When monoclinic Ca₂O₃Zn (space group P2₁/m) is calculated with r2SCAN, the energy of formation is -2.6 eV/atom.
We ran r2SCAN on Ba2AuCu (space group R3m) and found that its energy of formation is -0.4 eV/atom.
We ran LDA on triclinic AgCaGaSSe₂ (space group P1) (remark: doubtful: it includes the strain energy of another functional's geometry) and found that its energy of formation is -0.9 eV/atom.
When monoclinic Al₃Ca₂GaSe₈ (space group Pm) is calculated with vdW-DF-C09 (remark: doubtful: it includes the strain energy of another functional's geometry), the energy of formation is -1.2 eV/atom.
When hexagonal BFe₆Si₂ (space group P-62m) is calculated with HSE06, the energy of formation is -0.2 eV/atom.
We ran r2SCAN on orthorhombic IrLa₄Ni₃ (space group Pmm2) and found that its energy of formation is -0.4 eV/atom.
We ran HSE06 on tetragonal SbTaZn₂ (space group I-4m2) (remark: doubtful: it includes the strain energy of another functional's geometry) and found that its energy of formation is 0.0 eV/atom.
We ran r2SCAN on BaSrSiO4 (space group P21/m) and found that its energy of formation is -3.2 eV/atom.
We ran optB86b-vdW on rhombohedral lithium hexafluoroantimonate (LiSbF₆) (space group R-3) and found that its energy of formation is -2.6 eV/atom.
When trigonal CoFe (space group P-3m1) is calculated with LDA (remark: doubtful: it includes the strain energy of another functional's geometry), the energy of formation is 0.1 eV/atom.
When monoclinic BiLuO₆Sr₂ (space group P2₁/c) is calculated with r2SCAN+rVV10, the energy of formation is -2.7 eV/atom.
When tetragonal Al₁₂PdZn₃ (space group P4/mmm) is calculated with r2SCAN, the energy of formation is -0.1 eV/atom.
When trigonal Au₂GaMgZn (space group P3m1) is calculated with r2SCAN, the energy of formation is -0.4 eV/atom.
We ran r2SCAN+rVV10 on C16H12N2O3 (space group P-1) and found that its energy of formation is -0.2 eV/atom.
When monoclinic HfPtSSe₃ (space group Pm) is calculated with r2SCAN+D3(BJ), the energy of formation is -1.0 eV/atom.
We ran SOGGA11 on Ti4SSe7 (space group P3m1) (remark: doubtful: it includes the strain energy of another functional's geometry) and found that its energy of formation is -1.1 eV/atom.